La2O (R-3m) / r2SCAN / G: 16 GPa / E: 44 GPa
C8H12BrN3O3S (P21) / r²SCAN+rVV10 / G: 6.4 GPa / E: 17.1 GPa / Poisson's ratio: 0.34 / mass per unit volume: 1.90 g/cm³ / hydrostatic bulk modulus: 16.5 GPa / universal anisotropy index A^U: 1.2
Pd2SnS3 (P-3m1) / r2SCAN / G: 21.5 GPa / E: 57.1 GPa / Poisson's ratio: 0.33 / mass per unit volume: 6.11 g/cm³ / hydrostatic bulk modulus: 53.9 GPa / universal anisotropy index A^U: 1.1
CsScTe2 (R-3m) / r²SCAN+rVV10 / G: 19.9 GPa / E: 49.9 GPa / Poisson's ratio: 0.25 / mass per unit volume: 5.07 g/cm³ / hydrostatic bulk modulus: 33.5 GPa / universal anisotropy index A^U: 0.98